HSE06 gives Al4GaN8Sc3 (Cm) (-1% biaxial strain in the (010) plane) a maximum distance from Ga to its first-shell neighbors of 2.018 angstrom and an out-of-plane strain ε⊥ for the (010) orientation of 0.834 %.